First-principles data

crystal & space group & case & functional & remark & result \\
\hline
Zr3Al4C6 & R-3m & Al and Zr on each other's sites, charge: 0 & r2SCAN meta-GGA & - & energy to exchange two nearby atoms 3.11 eV \\
Ru5Pt2Si2Ge2 & P3m1 & at 20 GPa & MS0 & - & volume 13.4 Å³/atom \\
niobium gold nitride (Nb3AuN) & Cmcm & - & r2SCAN meta-GGA & - & energy of formation -0.65 eV/atom \\
La$_{3}$Au$_{2}$Sn$_{4}$ & C2/m & - & r2SCAN meta-GGA & - & plasma frequency 2.51 eV; rms Fermi velocity 3.51 ×10⁵ m/s; resistivity times mean free path 30.2 ×10⁻¹⁶ Ω m²; lowest plasma frequency 1.98 eV; highest plasma frequency 3.09 eV; resistivity times mean free path along best axis 22.2 ×10⁻¹⁶ Ω m² \\
Sr$_{2}$Pt$_{4}$ZnGe$_{3}$ & P-4m2 & - & r2SCAN meta-GGA & - & elastic constant (C11) 155 GPa; elastic constant (C12) 69.3 GPa; elastic constant (C13) 103 GPa; elastic constant (C33) 146 GPa; elastic constant (C44) 35.2 GPa; elastic constant (C66) 3.7 GPa \\
aluminum oxychloride & Pca2$_{1}$ & T/K = 300 & r2SCAN+rVV10 & - & median free path (heat carriers) 8.0 nm; median speed (heat carriers) 3.7 km/s; median lifetime (heat carriers) 2.4 ps \\
stannite copper cadmium germanium sulfide & - & (001) face & r2SCAN meta-GGA & - & surface ionization energy 5.09 eV \\
Cs2Rb5O2Cl3 & I4/mmm & - & HSE06 hybrid DFT & - & calculated band gap 1.99 eV \\
C$_{14}$H$_{12}$CdN$_{8}$S$_{2}$ & P-1 & valence-band holes & HSE06 + SOC & - & Seebeck coefficient at 300 K (doping 1e+18 per cm³) 614 μV/K; Seebeck coefficient at 300 K (doping 1e+19 per cm³) 416 μV/K; Seebeck coefficient at 300 K (doping 1e+20 per cm³) 220 μV/K; Seebeck coefficient at 300 K (doping 1e+21 per cm³) 29 μV/K \\
Ca$_{3}$SbAs & Pmmn & - & r2SCAN+rVV10 shifted to the HSE06 gap & - & calculated onset above band gap 0.48 eV; onset of direct absorption at 10 per μm 2.17 eV; direct absorption at 589 nm 6.6 per μm; efficiency of an ideal solar cell 0.5 μm thick by direct absorption 18.6 % \\
LiPtAl$_{2}$ & Fm-3m & - & DFT (PBEsol) & - & net moment 0.00 μB/atom \\
manganese(II) phosphide & Cmcm & - & r2SCAN+rVV10 & - & volume 13.8 Å³/atom \\
Cu$_{7}$Mn$_{11}$O$_{24}$ & P1 & - & r2SCAN+U & - & states at the Fermi level per eV per atom of its element (Cu 3d) 0.15; states at the Fermi level per eV per atom of its element (Mn 3d) 0.038; states at the Fermi level per eV per atom of its element (O 2p) 0.039 \\
KAgSe & P4/nmm & conduction electrons & r2SCAN + SOC & The undoped crystal's own electrons and holes change the coefficient by 10 μV/K or more up to 10¹⁸ per cm³ at 900 K, and the second set's often at heavier doping and lower temperature too. Those values hang on the gap, and on giving electrons and holes the same relaxation time. r2SCAN usually makes a gap too narrow. HSE06 gives these bands a gap of 1.34 eV & highest power factor over relaxation time (300 K) 1.7 ×10¹⁰ W/(m K² s); highest power factor over relaxation time (600 K) 4.8 ×10¹⁰ W/(m K² s); highest power factor over relaxation time (900 K) 8.7 ×10¹⁰ W/(m K² s) \\
Ta$_{3}$MoCo$_{3}$Al & P-6m2 & - & vdW-DF3-opt1 & - & density of states within about 0.2 eV of the Fermi level 0.810 states/eV per atom \\
CdI2-type hafnium ditelluride & - & Nb$_\text{Hf}$ center, substituted fraction x = 1/9 & DFT-LDA & - & density of states within about 0.4 eV of the Fermi level 0.365 states/eV per atom \\
copper manganese aluminum selenide (Cu2MnAlSe4) & I-42m & - & r2SCAN meta-GGA & - & shear modulus 18.7 GPa; Young's modulus 51.2 GPa; Poisson ratio 0.37; density 4.94 g/cm³; hydrostatic bulk modulus 65.6 GPa; universal anisotropy index 1.0 \\
Tl$_{4}$SiGe$_{3}$P$_{4}$ & Cm & - & PET-MAD-S 1.6 (machine-learned potential) & - & bulk modulus 59 GPa \\
NiPdSi$_{2}$ & P2$_{1}$/m & - & r2SCAN meta-GGA & - & phonon-limited resistivity at 300 K 16.0 μΩ cm \\
Ba$_{4}$NTe$_{2}$ & I4/mmm & - & r2SCAN+rVV10 & - & mean Bader basin volume (Ba) 30.1 Å³; mean Bader basin volume (N) 18.8 Å³; mean Bader basin volume (Te) 57.7 Å³ \\
pyrochlore dysprosium stannate & - & - & HSE06 hybrid DFT & 4f levels left out & calculated least direct gap 4.53 eV \\
Rb2USe2S2 & Immm & - & r2SCAN+rVV10 & - & distance to the next valence band 0.76 eV \\
Na$_{2}$SnZrTe$_{4}$ & P2/m & - & DFT-LDA & without LO-TO splitting & top optical phonon 195 cm-1 \\
GeHf4S7Se3 & P3m1 & - & r2SCAN+rVV10 & - & density 6.111 g/cm³; mean distance to the nearest neighbour 2.544 Å; lattice constant a 3.626 Å; lattice constant c 29.79 Å; mean distance from the Hf site to its 6 nearest neighbours 2.563 Å \\